DFT results

At the r²SCAN level, Ti4InBi (Cmmm) shows an absolute value of the spin moment μ_S at the Ti site (SOC included) of 0.66 μ_B.
According to r2SCAN+U, Pa2NpO6 (P-3m1) has an absolute value of the spin moment μ_S at the Pa site (SOC included) of 0.33 μ_B, an absolute value of the spin moment μ_S at the Np site (SOC included) of 3.28 μ_B and a spin contribution to the total magnetic moment with SOC of 4.67 μB per formula unit.
At the r²SCAN level, V₂MnCoIr₂Al₂ (P-4m2, tetragonal) shows an absolute value of the spin moment μ_S at the V site (SOC included) of 0.94 μ_B, an absolute value of the spin moment μ_S at the Mn site (SOC included) of 2.96 μ_B, an absolute value of the spin moment μ_S at the Co site (SOC included) of 1.58 μ_B and a spin contribution to the total magnetic moment with SOC of 0.40 μB per formula unit.
At the r2SCAN+U level, Ba₂PbPuO₆ (Fm-3m, cubic) shows an absolute value of the spin moment μ_S at the Pu site (SOC included) of 3.32 μ_B and a spin contribution to the total magnetic moment with SOC of 3.83 μB per formula unit.
At the r2SCAN+U level, BaNiPuO₆ (P2₁/c, monoclinic) shows an absolute value of the spin moment μ_S at the Ni site (SOC included) of 0.99 μ_B, an absolute value of the spin moment μ_S at the Pu site (SOC included) of 1.05 μ_B and a spin contribution to the total magnetic moment with SOC of 1.00 μB per formula unit.
According to r²SCAN, V₆CoIr₅ (C2/m, monoclinic) has an absolute value of the spin moment μ_S at the Co site (SOC included) of 1.27 μ_B and a spin contribution to the total magnetic moment with SOC of 2.00 μB per formula unit.
According to r2SCAN+rVV10, Y3In3USe8 (R-3m) has an absolute value of the spin moment μ_S at the U site (SOC included) of 1.85 μ_B.
At the r²SCAN level, NaNp₂F₇ (C2/m, monoclinic) shows an absolute value of the spin moment μ_S at the Np site (SOC included) of 3.25 μ_B.
At the r²SCAN level, V₃CSb (Cmcm, orthorhombic) shows an absolute value of the spin moment μ_S at the V site (SOC included) of 0.73 μ_B.
At the r²SCAN level, CuCdSnO₄ (Imma, orthorhombic) shows an absolute value of the spin moment μ_S at the Cu site (SOC included) of 0.67 μ_B.
At the r2SCAN+U level, Pb₂ZnCoO₆ (R3, rhombohedral) shows an absolute value of the spin moment μ_S at the Co site (SOC included) of 2.58 μ_B.
According to r2SCAN+rVV10, LiUI₄Cl₂ (C2, monoclinic) has an absolute value of the spin moment μ_S at the U site (SOC included) of 1.15 μ_B.
According to r2SCAN+U+rVV10, K₂Tl₂MnCl₆ (C2/m, monoclinic) has an absolute value of the spin moment μ_S at the Mn site (SOC included) of 4.51 μ_B.
According to r2SCAN+rVV10, Sr₃US₇ (Imm2, orthorhombic) has an absolute value of the spin moment μ_S at the U site (SOC included) of 1.71 μ_B and a spin contribution to the total magnetic moment with SOC of 1.87 μB per formula unit.
According to r²SCAN, EuAu (Pnma, orthorhombic) has an absolute value of the spin moment μ_S at the Eu site (SOC included) of 6.81 μ_B and a spin contribution to the total magnetic moment with SOC of 7.15 μB per formula unit.
According to r²SCAN, Hf4ZrCo5 (P4/mmm) has an absolute value of the spin moment μ_S at the Hf site (SOC included) of 0.18 μ_B, an absolute value of the spin moment μ_S at the Zr site (SOC included) of 0.19 μ_B, an absolute value of the spin moment μ_S at the Co site (SOC included) of 1.45 μ_B and a spin contribution to the total magnetic moment with SOC of 4.93 μB per formula unit.
At the r2SCAN+U level, CsCrPuCl6 (C2) shows an absolute value of the spin moment μ_S at the Cr site (SOC included) of 3.46 μ_B and an absolute value of the spin moment μ_S at the Pu site (SOC included) of 4.53 μ_B.
According to r²SCAN, YbZn₃O₄ (Cmmm, orthorhombic) has an absolute value of the spin moment μ_S at the Yb site (SOC included) of 0.22 μ_B and a spin contribution to the total magnetic moment with SOC of 0.23 μB per formula unit.
At the r2SCAN+rVV10 level, Na2PaNp2Se6 (C2/m) shows an absolute value of the spin moment μ_S at the Pa site (SOC included) of 0.87 μ_B and an absolute value of the spin moment μ_S at the Np site (SOC included) of 3.56 μ_B.
At the r2SCAN+U+rVV10 level, Rb₃Cu₂HgCl₉ (P-3m1, trigonal) shows an absolute value of the spin moment μ_S at the Cu site (SOC included) of 0.39 μ_B.
At the r2SCAN+rVV10 level, Tl₃Th₂PuTe₆ (C2/m, monoclinic) shows an absolute value of the spin moment μ_S at the Th site (SOC included) of 0.22 μ_B, an absolute value of the spin moment μ_S at the Pu site (SOC included) of 5.16 μ_B and a spin contribution to the total magnetic moment with SOC of 6.80 μB per formula unit.
According to r2SCAN+U+rVV10, Fr₄MnSb₂Cl₁₂ (R-3m, rhombohedral) has an absolute value of the spin moment μ_S at the Mn site (SOC included) of 4.45 μ_B.
At the r²SCAN level, ScRuRhSb (F-43m, cubic) shows an absolute value of the spin moment μ_S at the Ru site (SOC included) of 0.61 μ_B, an absolute value of the spin moment μ_S at the Rh site (SOC included) of 0.46 μ_B and a spin contribution to the total magnetic moment with SOC of 1.00 μB per formula unit.
At the r2SCAN+rVV10 level, MnTa3Te8 (R3m) shows an absolute value of the spin moment μ_S at the Mn site (SOC included) of 3.38 μ_B, an absolute value of the spin moment μ_S at the Ta site (SOC included) of 0.31 μ_B and a spin contribution to the total magnetic moment with SOC of 1.57 μB per formula unit.
At the r²SCAN level, CeUSbN₂ (I4mm, tetragonal) shows an absolute value of the spin moment μ_S at the Ce site (SOC included) of 0.16 μ_B and an absolute value of the spin moment μ_S at the U site (SOC included) of 0.88 μ_B.
According to r²SCAN, MgRuIrO₆ (P-31c, trigonal) has an absolute value of the spin moment μ_S at the Ru site (SOC included) of 1.09 μ_B, an absolute value of the spin moment μ_S at the Ir site (SOC included) of 0.36 μ_B and a spin contribution to the total magnetic moment with SOC of 1.13 μB per formula unit.
According to r²SCAN, Eu₂YbCoC₄ (C2/m, monoclinic) has an absolute value of the spin moment μ_S at the Eu site (SOC included) of 6.59 μ_B, an absolute value of the spin moment μ_S at the Yb site (SOC included) of 0.19 μ_B and an absolute value of the spin moment μ_S at the Co site (SOC included) of 0.58 μ_B.
At the r²SCAN level, TaCr2B6 (P6/mmm) shows an absolute value of the spin moment μ_S at the Cr site (SOC included) of 2.15 μ_B.
According to r²SCAN, CrRh₄Ir (Cmmm, orthorhombic) has an absolute value of the spin moment μ_S at the Cr site (SOC included) of 2.45 μ_B, an absolute value of the spin moment μ_S at the Rh site (SOC included) of 0.31 μ_B, an absolute value of the spin moment μ_S at the Ir site (SOC included) of 0.27 μ_B and a spin contribution to the total magnetic moment with SOC of 1.05 μB per formula unit.
According to r²SCAN, NpCu₄Al₈ (I4/mmm, tetragonal) has an absolute value of the spin moment μ_S at the Np site (SOC included) of 3.51 μ_B.
At the r²SCAN level, Ti₂Pt₃Ga (P2/m, monoclinic) shows an absolute value of the spin moment μ_S at the Ti site (SOC included) of 0.66 μ_B.
According to r²SCAN, CeOs4P12 (Im-3) has an absolute value of the spin moment μ_S at the Ce site (SOC included) of 0.47 μ_B.